First-principles data

We ran PBEsol+DMFT on the intermetallic CoPd₄Al₅ (110) surface (P4/mmm, tetragonal) (4.2 Å slab) (remark: doubtful: the k-mesh, or the interpolation on it, may be too coarse) and found that its Sommerfeld coefficient γ is 13.83 mJ/(mol K²).
We ran r2SCAN on intermetallic Ti₂IrGa (F4̄3m, cubic) and found that its convex hull distance ΔE_hull is 38 meV per atom, its E_coh per atom is 5.55 eV/atom, its DOS at the Fermi level is 0.47 per eV per atom, its bare electronic specific heat coefficient γ is 4.44 mJ/(mol K²), its crystallographic density Dx is 9.93 g/cm3 and its SOC-corrected formation energy is -0.712 eV/atom.
We ran r2SCAN on C6 Cs2 K1 N6 Rh1 (P2₁/c, monoclinic) and found that its Cv (T = 50 K) is 115 J/(mol K), its Cv (T = 100 K) is 181 J/(mol K), its Cv (T = 200 K) is 261 J/(mol K), its Cv (T = 298 K) is 301 J/(mol K), its Cv (T = 600 K) is 342 J/(mol K) and its Cv (T = 1000 K) is 366 J/(mol K).
We ran r2SCAN+rVV10 on amorphous Hf₀.₅₉Zr₀.₄₁O₁.₀₂N₀.₆₅ (remark: a learned potential made the glass) and found that its vibrational entropy (300 K) is 2.41 k_B per atom and its zero-point energy is 67.9 meV per atom.